First-principles data

1. AlP0.625As0.375/GaP0.625As0.375 on a (001) AlP substrate: HSE06 + spin-orbit coupling conduction band step from AlP0.625As0.375 to GaP0.625As0.375 0.581 eV, valence band step from GaP0.625As0.375 to AlP0.625As0.375 -0.585 eV, computed energy gap of AlP0.625As0.375 1.95 eV, computed energy gap of GaP0.625As0.375 1.95 eV
2. Cu7Co [I4/mmm]: optB88-vdW (remark: doubtful: it includes the strain energy of another functional's geometry) E_form 0.1 eV/atom
3. TiPd2Al3 [No. 123]: r²SCAN average volume of titanium atoms by Bader partitioning 13.3 Å3, average volume of palladium atoms by Bader partitioning 21.9 Å3, average volume of aluminum atoms by Bader partitioning 10.7 Å3
4. SrAlSiN3 [No. 4]: r²SCAN static dielectric constant κ 12
5. Ag2In2SeS3 [No. 6]: LAK (remark: doubtful: it includes the strain energy of another functional's geometry) E_form -0.6 eV/atom
6. CsYHf2Te6 [Cmc21]: HSE06 computed band gap 1.0 eV
7. K2AgSb [No. 63], Sn_Sb, in the growth environment that most promotes this defect: r²SCAN+rVV10 with HSE06 band edges formation energy with the Fermi level at midgap 0.62 eV
8. CaMg2Al6O12 [No. 174]: r²SCAN energy above the convex hull 65 meV/atom, cohesive energy E_c 6.13 eV/atom, density 3.96 g/cc